| Formula | Space group | Case | Theory | Volume [Å³ per atom] |
|---|---|---|---|---|
| Rh2AlSi2 | P-3m1 | - | HSE06 hybrid DFT | 14.2 |
| Ga1 La1 O6 W1 | P21/c | - | r2SCAN meta-GGA | 12.3 |
| Li5 N8 V4 | P1 | - | DFT (PBEsol) | 10.8 |
| Mo1 O7 W1 Zr1 | P21 | - | r²SCAN+rVV10 | 11.7 |
| Ac | Fm-3m | - | r2SCAN meta-GGA | 46.2 |
| Cu1 Fe2 Ni2 Ru1 | C2 | spins parallel | DFT-LDA | 10.8 |
| C1 Te2 | Pa-3 | - | SCAN+rVV10 | 35.0 |
| NiCu7 | Fm-3m | - | r2SCAN meta-GGA | 11.3 |
| Se1 Si1 | C2/m | - | r²SCAN+rVV10 | 26.2 |
| Mg1 N2 Ti1 | R-3m | - | r2SCAN meta-GGA | 9.8 |
| Bi1 Br1 Cd1 O2 | P4mm | - | r²SCAN+D4 | 21.2 |
| As1 C2 Se1 V4 | P-6m2 | - | GAM | 11.8 |